r2SCAN meta-GGA gives LaMnSbO (P4/nmm) (at 300 K) a phonon thermal conductivity in the a direction inside one 100 nm grain of 5.2 W/(m K), a b-axis κ$_{ph}$ within one 100 nm crystallite of 5.2 W/(m K) and a lattice thermal conductivity κ$_{L}$ of an individual 100 nm crystallite along the c axis of 1.8 W/(m K).